First-principles data

Calculations on ZnIn2Se4 (zinc indium selenide) [R3m] with r2SCAN+D3(BJ) yield a unit-cell volume (hexagonal axes) of 547.9 Å³ and a number of atoms in the cell of 21.
With MACE-MPA-0 (machine-learned potential), we obtain for AuAgIn4 [P4/mmm] a unit-cell volume of 150.8 Å³ and a number of atoms in the cell of 6.
With SevenNet-0+D3(BJ) (machine-learned potential), we obtain for Li2V4O11 [C2/m] a unit-cell volume of 384.8 Å³ and a number of formula units Z of 2.
Calculations on Cs2Mg(TeO3)2 [R-3m] with r2SCAN+rVV10 yield a unit-cell volume (hexagonal axes, Z = 3) of 614.8 Å³.
With hybrid DFT (HSE06), we obtain for Li2Ni2TeO6 [Cm] a unit-cell volume (22 atoms) of 242.0 Å³.
Calculations on Ba2Ca3Pd4 [P21/c] with DFT (r2SCAN) yield a unit-cell volume (Z = 2) of 493.0 Å³.
With hybrid DFT (HSE06), we obtain for C15 LaPt2 [Fd-3m] a unit-cell volume (24 atoms) of 476.4 Å³.
Calculations on Be2SiON2 [P6_3mc] with DFT (r2SCAN) yield a unit-cell volume (36 atoms) of 290.2 Å³.
With DFT (r2SCAN), we obtain for BaMnCuAs2 [I-4m2] a unit-cell volume of 221.3 Å³ and a number of atoms in the cell of 10.
Calculations on Sr3Sc2Ag2O5Se2 [I4/mmm] with DFT (r2SCAN) yield a unit-cell volume of 478.5 Å³ and a number of formula units Z of 2.
With MACE-MPA-0 (machine-learned potential), we obtain for TmBi2S4Br [P4/mmm] a unit-cell volume (Z = 1) of 209.6 Å³.
Calculations on In2Ga2PAs3 [Pm] with PET-OMat-S (machine-learned potential) yield a unit-cell volume of 206.1 Å³ and a number of formula units Z of 1.
With PET-MAD-S 1.6+D3(BJ) (machine-learned potential), we obtain for YScN2 [P4/nmm] a unit-cell volume of 103.7 Å³, a number of formula units Z of 2 and a volume per atom of 12.97 Å³.
Calculations on MgSbAs [Cmc2_1] with DFT (r2SCAN) yield a unit-cell volume of 906.7 Å³ and a number of formula units Z of 12.
With DFT (PBEsol), we obtain for Sr2Nb8O11 [I4/mmm] a unit-cell volume (Z = 2) of 546.8 Å³ and a volume per atom of 13.02 Å³.
With PET-MAD-S 1.6 (machine-learned potential), we obtain for orthorhombic magnesium germanium nitride [Pna2_1] a unit-cell volume (16 atoms) of 188.2 Å³.
With DFT-LDA, we obtain for Zn3AsClI2 [Pm] a unit-cell volume (Z = 1) of 190.2 Å³.
Calculations on MoMn3Se4 [P-43m] with SOGGA (remark: doubtful) yield a unit-cell volume of 162.9 Å³ and a number of atoms in the cell of 8.
Calculations on MgFeF6 [P2_1/c] with r2SCAN+U yield a unit-cell volume of 197.6 Å³ and a number of formula units Z of 2.
With PET-OMAD-S (machine-learned potential), we obtain for VZrCN [R3m] a unit-cell volume (hexagonal axes, 12 atoms) of 124.2 Å³.
Calculations on Y3ZnIn2 [P4/mmm] with hybrid DFT (HSE06) yield a unit-cell volume of 151.6 Å³ and a number of atoms in the cell of 6.
With hybrid DFT (HSE06), we obtain for CuAl2 (copper dialuminide) [Cmmm] a unit-cell volume of 176.4 Å³ and a number of atoms in the cell of 12.
With r2SCAN+U, we obtain for FeZrTaO6 [P4_2nm] a unit-cell volume of 211.0 Å³, a number of formula units Z of 2 and a volume per atom of 11.72 Å³.
With DFT (PBEsol), we obtain for Ti2Ga [P6_3/mmc] a unit-cell volume of 93.78 Å³ and a number of atoms in the cell of 6.